monoclinic V₃Sr₂O₉ (P2₁/c)
functional: r²SCAN+U and HSE06
static permittivity: 13

KLi2Sb (Pmmn)
functional: r²SCAN
mean electron mass: 0.31 m_e

tetragonal BiZn₄Pd₁₅ (P4/mmm)
functional: r²SCAN
mean Bader charge (Pd): -0.20 e
mean Bader charge (Zn): 0.57 e
mean Bader charge (Bi): 0.72 e

cubic Ru₃NbB (Pm-3m)
functional: HISS+SOC
lowest optical phonon at the zone centre (negative if imaginary): 75.64 cm⁻¹

monoclinic Sr(VO)₂(PO₄)₂·4H₂O (Cc)
functional: r²SCAN+U
hole mass (along b): 3.3 m_e
hole mass (along a): 3.4 m_e

CaMo2O4 (Pmmn)
functional: r²SCAN+U
energy above hull: 60 meV/atom
density: 5.23 g/cm³

orthorhombic Co₂Ti₃Si₃ (Cmcm)
functional: r²SCAN
calculated band gap: 0.0 eV

TaCuAu4 (P4/mmm)
functional: r²SCAN
states at Fermi level with spin-orbit coupling: 0.45 per eV per atom

monoclinic Zn₂BO₄H (P2₁), holes
functional: r²SCAN+SOC
Seebeck coefficient at 300 K (doping 1e+18 per cm³): 738 μV/K
Seebeck coefficient at 300 K (doping 1e+19 per cm³): 539 μV/K
Seebeck coefficient at 300 K (doping 1e+20 per cm³): 341 μV/K
Seebeck coefficient at 300 K (doping 1e+21 per cm³): 146 μV/K

cubic NiZn₇ (Fm-3m)
functional: SCAN+rVV10
density of states within about 0.2 eV of the Fermi level: 0.220 states/eV per atom

PrPt3B (P4mm)
functional: r²SCAN
energy of formation: -0.9 eV/atom

Sr4Pd2Ga3 (C2/m)
functional: r²SCAN
plasma frequency: 2.93 eV
rms Fermi velocity: 4.44 ×10⁵ m/s
resistivity times mean free path: 28.3 ×10⁻¹⁶ Ω m²
lowest plasma frequency: 2.30 eV
highest plasma frequency: 3.79 eV
resistivity times mean free path along best axis: 19.1 ×10⁻¹⁶ Ω m²

4H-aluminum nitride
functional: r²SCAN shifted to the HSE06 gap
onset of direct absorption at 1 per μm: 5.64 eV
calculated onset above band gap: 0.33 eV
onset of direct absorption at 10 per μm: 6.37 eV
direct absorption at 589 nm: 0.00 per μm
efficiency of an ideal solar cell 0.5 μm thick by direct absorption: 0.0 %

Ti3Sb (I4/mcm), (100) surface, 10.4 Å film
functional: LDA
density of states within about 0.2 eV of the Fermi level: 1.295 states/eV per atom

tetragonal Co₃(AsO₄)₂ (cobalt arsenate) (I-4)
functional: r²SCAN+U
nearest neighbours (As–O): 1.67 Å
nearest neighbours (Co–O): 2.03 Å

hexagonal Co₃W₂P (P6₃/mmc)
functional: r²SCAN
plasma frequency: 3.14 eV
rms Fermi velocity: 2.32 ×10⁵ m/s
resistivity times mean free path: 12.7 ×10⁻¹⁶ Ω m²
lowest plasma frequency: 2.96 eV
highest plasma frequency: 3.48 eV
resistivity times mean free path along best axis: 10.6 ×10⁻¹⁶ Ω m²